First-principles data

With r²SCAN+rVV10, we obtain for Ta2CTeS (space group P3m1) a partial DOS of Ta 5d states at EF per eV and Ta atom of 0.33, a partial DOS of C 2p states at EF per eV and C atom of 0.026, a partial DOS of Te 5s states at EF per eV and Te atom of 0.006, a partial DOS of Te 5p states at EF per eV and Te atom of 0.20 and a partial DOS of S 3p states at EF per eV and S atom of 0.082.

With r²SCAN, we obtain for Ir6MoTi (space group P4/mmm, #123) an Im ε_inter at ħω = 0.5 eV of 21, an Im ε_inter at ħω = 0.75 eV of 39, an Im ε_inter at ħω = 1 eV of 46, an Im ε_inter at ħω = 1.25 eV of 56, an Im ε_inter at ħω = 1.5 eV of 50 and an Im ε_inter at ħω = 2 eV of 48.

Calculations on a film of Si2N2O (110) [Cmc2_1] on CaIn2P2 (0001) [P6_3/mmc] with r²SCAN+rVV10 with HSE06 band edges yield a hole barrier from Si2N2O into CaIn2P2 of -2.21 eV and an electron barrier from CaIn2P2 into Si2N2O of 3.30 eV.

Calculations on NiAs/GaAs (110) with r²SCAN yield a specific interface energy γi of 0.945 J m-2.

Calculations on HgZrS2 (space group R-3m, #166) with PBEsol (remark: doubtful: it relaxed to a cell whose proportions differ from the given one's by over 8%) yield a bulk modulus of 25 GPa.

With HSE06, we obtain for the Be-B pair (Be_Si–B_C) in 4H-SiC (remark: B_C–Be_Si can rearrange into a lower defect; shallow levels aren't counted) a lowest stable charge state q_min of -3 e.

Calculations on Mg10Si3O14F4 (space group Pnnm) with r²SCAN shifted to the HSE06 gap yield a refractive index along the a axis at 589 nm of 1.62, a real part of the refractive index for E ∥ b at 589 nm of 1.61 and a refractive index for 589 nm light polarised parallel to the c-axis of 1.61.

With HSE06, we obtain for interstitial Na diffusion in GaP (zinc-blende, +1 charge state) an Em (3D) of 1.12 eV.